Computed values

* MgFeSn2O6 (P1): r²SCAN+U heat capacity C<sub>v</sub> at 50 K 21 J/(mol K), heat capacity C<sub>v</sub> at 100 K 68 J/(mol K), heat capacity C<sub>v</sub> at 200 K 148 J/(mol K), heat capacity C<sub>v</sub> at 298 K 190 J/(mol K), heat capacity C<sub>v</sub> at 600 K 232 J/(mol K), heat capacity C<sub>v</sub> at 1000 K 243 J/(mol K)
* GaV<sub>4</sub>SiN<sub>2</sub> (No. 187): r2SCAN energy above the hull (EAH) 92 meV atom⁻¹, E<sub>coh</sub> 5.33 eV per atom, DOS(E<sub>F</sub>) 0.70 per eV per atom, band-structure Sommerfeld coefficient γ<sub>band</sub> 13.20 mJ/(mol K²), D<sub>calc</sub> 6.01 g/cm³
* CoTiGe (No. 189), uniaxially strained by -1.2% along [11-20]: PBEsol+DMFT Sommerfeld parameter γ 8.289 mJ/(mol K²)
* IrSrTeO<sub>6</sub> (No. 163): r2SCAN S<sub>vib</sub>(50 K) 15.3 J/(mol K), S<sub>vib</sub>(100 K) 49.5 J/(mol K), S<sub>vib</sub>(200 K) 119.7 J/(mol K), S<sub>vib</sub>(298 K) 180.0 J/(mol K), S<sub>vib</sub>(600 K) 313.2 J/(mol K), S<sub>vib</sub>(1000 K) 422.1 J/(mol K)
* Al<sub>2</sub>Pt<sub>3</sub>Sc (No. 194): r2SCAN energy above the hull (EAH) 0.0 meV atom⁻¹, E<sub>coh</sub> 5.95 eV per atom, DOS(E<sub>F</sub>) 0.24 per eV per atom, band-structure Sommerfeld coefficient γ<sub>band</sub> 3.36 mJ/(mol K²), D<sub>calc</sub> 11.88 g/cm³, SOC-corrected formation energy -1.221 eV per atom
* MnFeB2 (Imm2): PBEsol+DMFT Sommerfeld parameter γ 10.192 mJ/(mol K²)
* monoclinic TbCl₂F (C2/c): r2SCAN S<sub>vib</sub>(50 K) 12.8 J/(mol K), S<sub>vib</sub>(100 K) 42.8 J/(mol K), S<sub>vib</sub>(200 K) 93.6 J/(mol K), S<sub>vib</sub>(298 K) 128.8 J/(mol K), S<sub>vib</sub>(600 K) 195.6 J/(mol K), S<sub>vib</sub>(1000 K) 245.6 J/(mol K)
* Na3TaF8 (C2/c): r2SCAN S<sub>vib</sub>(50 K) 29 J/(mol K), S<sub>vib</sub>(100 K) 86 J/(mol K), S<sub>vib</sub>(200 K) 202 J/(mol K), S<sub>vib</sub>(298 K) 295 J/(mol K), S<sub>vib</sub>(600 K) 485 J/(mol K), S<sub>vib</sub>(1000 K) 634 J/(mol K)
* MgBa<sub>2</sub> (No. 62): r2SCAN energy above the hull (EAH) 16 meV atom⁻¹, E<sub>coh</sub> 1.96 eV per atom, DOS(E<sub>F</sub>) 0.43 per eV per atom, band-structure Sommerfeld coefficient γ<sub>band</sub> 3.03 mJ/(mol K²), D<sub>calc</sub> 3.37 g/cm³
* Pd<sub>21</sub>Mn<sub>11</sub> (No. 123): r2SCAN S<sub>vib</sub>(50 K) 102 J/(mol K), S<sub>vib</sub>(100 K) 381 J/(mol K), S<sub>vib</sub>(200 K) 829 J/(mol K), S<sub>vib</sub>(298 K) 1126 J/(mol K), S<sub>vib</sub>(600 K) 1670 J/(mol K), S<sub>vib</sub>(1000 K) 2074 J/(mol K)
* CsCl-type CsAu (Pm-3m): r2SCAN heat capacity C<sub>v</sub> at 50 K 43.2 J/(mol K), heat capacity C<sub>v</sub> at 100 K 48.0 J/(mol K), heat capacity C<sub>v</sub> at 200 K 49.4 J/(mol K), heat capacity C<sub>v</sub> at 298 K 49.6 J/(mol K), heat capacity C<sub>v</sub> at 600 K 49.8 J/(mol K), heat capacity C<sub>v</sub> at 1000 K 49.8 J/(mol K)
* AlInPd<sub>4</sub>Y<sub>2</sub> (No. 164): r2SCAN energy above the hull (EAH) 33 meV atom⁻¹, E<sub>coh</sub> 4.73 eV per atom, DOS(E<sub>F</sub>) 0.54 per eV per atom, band-structure Sommerfeld coefficient γ<sub>band</sub> 10.24 mJ/(mol K²), D<sub>calc</sub> 7.94 g/cm³
* Cu<sub>2</sub>NiRh (No. 25): PBEsol+DMFT Sommerfeld parameter γ 20.824 mJ/(mol K²)
* a-Si<sub>0.54</sub>Al<sub>0.28</sub>Ge<sub>0.18</sub>O<sub>1.86</sub>: r²SCAN+rVV10 (remark: a learned potential made the glass) vibrational entropy at 300 K 1.83 k_B per atom, ZPE 96.3 meV atom⁻¹
* SrGeOSe2 (P212121): r2SCAN S<sub>vib</sub>(50 K) 26.5 J/(mol K), S<sub>vib</sub>(100 K) 67.5 J/(mol K), S<sub>vib</sub>(200 K) 128.5 J/(mol K), S<sub>vib</sub>(298 K) 170.5 J/(mol K), S<sub>vib</sub>(600 K) 251.5 J/(mol K), S<sub>vib</sub>(1000 K) 313.5 J/(mol K)
* Au<sub>3</sub>RuP<sub>3</sub> (No. 2): PET-MAD, harmonic, at constant volume, on a structure that the potential relaxed and DFT didn't harmonic heat capacity at 298 K by a learned potential 158.9 J/(mol K)
* Sn<sub>2</sub>Ru (No. 140), biaxial ε<sub>∥</sub> = -2%, (110) plane: PBEsol+DMFT Sommerfeld parameter γ 5.496 mJ/(mol K²)
* Cu3Au-type Pt<sub>3</sub>V: PBEsol+DMFT Sommerfeld parameter γ 41.16 mJ/(mol K²)
* HgSr<sub>3</sub>F<sub>8</sub> (No. 221): PBEsol ⟨ε<sub>∞</sub>⟩ 2.569, α<sub>V</sub>/3 (300 K) 20.16 ppm/K, average Grüneisen parameter at 300 K 1.981, C<sub>P</sub>(T = 300 K) 283.3 J/(mol K), entropy at 298.15 K 351.5 J/(mol K), isotropically averaged refractive index n(λ → ∞) 1.603
* Ga<sub>6</sub>Ir<sub>5</sub>Ru (No. 71): r2SCAN energy above the hull (EAH) 0.0 meV atom⁻¹, E<sub>coh</sub> 5.38 eV per atom, DOS(E<sub>F</sub>) 0.15 per eV per atom, band-structure Sommerfeld coefficient γ<sub>band</sub> 4.2 mJ/(mol K²), D<sub>calc</sub> 14.92 g/cm³, SOC-corrected formation energy -0.443 eV per atom
* In<sub>2</sub>RhZr<sub>6</sub> (No. 189): r2SCAN energy above the hull (EAH) 19 meV atom⁻¹, E<sub>coh</sub> 5.36 eV per atom, DOS(E<sub>F</sub>) 1.00 per eV per atom, band-structure Sommerfeld coefficient γ<sub>band</sub> 21.24 mJ/(mol K²), D<sub>calc</sub> 7.37 g/cm³
* Pd<sub>2</sub>Co<sub>7</sub>Y<sub>3</sub> (No. 166): PBEsol+DMFT Sommerfeld parameter γ 124.3 mJ/(mol K²)
* MoTaN<sub>2</sub> (No. 36): PBEsol lowest ω<sub>opt</sub>(Γ) (< 0 if imaginary) 158.9 cm-1, α<sub>V</sub>/3 (300 K) 5.132 ppm/K, average Grüneisen parameter at 300 K 1.796, C<sub>P</sub>(T = 300 K) 78.36 J/(mol K), entropy at 298.15 K 71.44 J/(mol K)
* Ga<sub>2</sub>Ta (No. 141): r2SCAN energy above the hull (EAH) 83 meV atom⁻¹, E<sub>coh</sub> 4.72 eV per atom, DOS(E<sub>F</sub>) 0.25 per eV per atom, band-structure Sommerfeld coefficient γ<sub>band</sub> 1.80 mJ/(mol K²), D<sub>calc</sub> 11.11 g/cm³, SOC-corrected formation energy -0.168 eV per atom
* MgBi<sub>2</sub>O<sub>4</sub> (No. 12): r2SCAN heat capacity C<sub>v</sub> at 50 K 33.6 J/(mol K), heat capacity C<sub>v</sub> at 100 K 67.9 J/(mol K), heat capacity C<sub>v</sub> at 200 K 119.7 J/(mol K), heat capacity C<sub>v</sub> at 298 K 144.2 J/(mol K), heat capacity C<sub>v</sub> at 600 K 165.9 J/(mol K), heat capacity C<sub>v</sub> at 1000 K 171.5 J/(mol K)
* SnGaEu (No. 194): r2SCAN energy above the hull (EAH) 0.0 meV atom⁻¹, E<sub>coh</sub> 3.43 eV per atom, DOS(E<sub>F</sub>) 0.22 per eV per atom, band-structure Sommerfeld coefficient γ<sub>band</sub> 1.59 mJ/(mol K²), D<sub>calc</sub> 7.04 g/cm³, SOC-corrected formation energy -0.677 eV per atom
* ZrNbAlC (P63mc): PBEsol+DMFT Sommerfeld parameter γ 2.772 mJ/(mol K²)
* IrIn<sub>10</sub>S<sub>10</sub> (No. 55): r²SCAN+rVV10 energy above the hull (EAH) 45 meV atom⁻¹, E<sub>coh</sub> 3.72 eV per atom, DOS(E<sub>F</sub>) 0.05 per eV per atom, band-structure Sommerfeld coefficient γ<sub>band</sub> 2.3 mJ/(mol K²), D<sub>calc</sub> 5.38 g/cm³, SOC-corrected formation energy -0.626 eV per atom
* BeCdSn2P4 (I-4): PBEsol lowest ω<sub>opt</sub>(Γ) (< 0 if imaginary) 76.13 cm-1, α<sub>V</sub>/3 (300 K) 4.667 ppm/K, average Grüneisen parameter at 300 K 0.616, C<sub>P</sub>(T = 300 K) 173.60 J/(mol K), entropy at 298.15 K 223.28 J/(mol K)
* GaAgTi<sub>2</sub> (No. 225), lattice parameters set to Sc<sub>2</sub>AgGa values: PBEsol+DMFT Sommerfeld parameter γ 7.540 mJ/(mol K²)
* V<sub>3</sub>La<sub>5</sub>O<sub>7</sub>Se<sub>6</sub> (No. 59): r2SCAN E<sub>coh</sub> 5.97 eV per atom, DOS(E<sub>F</sub>) 0.34 per eV per atom, band-structure Sommerfeld coefficient γ<sub>band</sub> 17.0 mJ/(mol K²), D<sub>calc</sub> 6.34 g/cm³
* γ-FeLiO<sub>2</sub> (No. 141): r²SCAN+U heat capacity C<sub>v</sub> at 50 K 5.6 J/(mol K), heat capacity C<sub>v</sub> at 100 K 24.0 J/(mol K), heat capacity C<sub>v</sub> at 200 K 58.8 J/(mol K), heat capacity C<sub>v</sub> at 298 K 76.4 J/(mol K), heat capacity C<sub>v</sub> at 600 K 92.8 J/(mol K), heat capacity C<sub>v</sub> at 1000 K 97.2 J/(mol K) [experiment: FeLiO2 (phase not stated): heat capacity 82.64 J/(mol K) (296.01 K)]